Simulation summary

NbRuCo2 (P4/mmm) was studied in DFT (r2SCAN), where its elastic constant C13 equals 190.5 GPa, its elastic constant C33 equals 391.2 GPa, its elastic constant C44 equals 179.2 GPa, its ν (Hill average) equals 0.283, its longitudinal sound speed in the polycrystalline material equals 6.609 km/s and its aggregate shear-wave velocity V_S equals 3.636 km/s.

orthorhombic NpLi2O3 (No. 65) was studied in r²SCAN shifted to the HSE06 gap, where its long-wavelength index of refraction equals 1.97, its high-frequency relative permittivity equals 3.86, its RI at 589 nm equals 2.05, its long-wavelength Δn equals 0.356, its Δn at 589 nm equals 0.488 and its reciprocal dispersive power equals 11.

Within r²SCAN+U, orthorhombic SrMnO4B (No. 62) is found to have a minimum B–O interatomic distance of 1.38 Å, a minimum Mn–O interatomic distance of 1.86 Å and a minimum Sr–O interatomic distance of 2.45 Å.

cubic EuNaFr2F6 (No. 225) was studied in r²SCAN shifted to the HSE06 gap, where its direct-transition absorption onset at α = 10 × 10⁴ cm⁻¹ equals 8.29 eV, its coefficient of direct absorption for 589 nm light equals 0.00 per μm and its photovoltaic efficiency limit of a 0.5 μm film from direct optical transitions equals 0.0 %.

Within GW (G0W0 from r²SCAN), Zn5Se4Te (R3m) is found to have a computed minimum direct band gap of 1.742 eV.

Within DFT (r2SCAN), orthorhombic Sn5Cr3Y2 (No. 59) is found to have an E_form of -0.33 eV per atom.

Within r²SCAN+rVV10, monoclinic C5H9LiO2 (No. 14) is found to have an effective mass of holes in the b direction of 18 m0 and a hole eff. mass (c direction) of 29 m0.

La3O4Br (P4/mmm) was studied in SG4, where its frequency of the lowest Γ-point optical mode (negative values denote imaginary frequencies) equals 28.63 cm^-1, its average high-frequency dielectric constant equals 4.511, its mean long-wavelength refractive index equals 2.124 and its Δn (n_e − n_o) equals -0.167.